Compound & Symmetry & Method & Result \\
\hline
AlBiS$_{2}$ & P2$_{1}$ & r2SCAN & cell volume V 203.2 Å³; number of formula units Z 2; volume per atom 25.40 Å³ \\
Br$_{6}$Cs$_{2}$PbSn & P4/mmm & PET-OMAD-S (machine-learned potential) & cell volume V 393.2 Å³; number of formula units Z 1; volume per atom 39.32 Å³ \\
Ga$_{4}$Se$_{7}$Sr & Pmn2$_{1}$ & r2SCAN+rVV10 & cell volume V (Z = 2) 625.0 Å³ \\
copper chromium disulfide & R3m & MACE-MPA-0 (machine-learned potential) & cell volume V (hexagonal axes) 199.9 Å³; number of formula units Z 3; volume per atom 16.66 Å³ \\
high-temperature clinoenstatite (magnesium metasilicate) & C2/c & PBEsol & cell volume V (Z = 8) 432.9 Å³ \\
orthorhombic MgSiN2 & Pna21 & MACE-MPA-0 (machine-learned potential) & cell volume V (Z = 4) 173.8 Å³ \\
HgSSe$_{2}$Zn$_{2}$ & P1 & Stillinger-Weber (force field) & cell volume V 140.8 Å³; number of formula units Z 1; volume per atom 23.47 Å³ \\
CsCl-type LuPd & - & OFR2 & cell volume V (Z = 1) 39.16 Å³ \\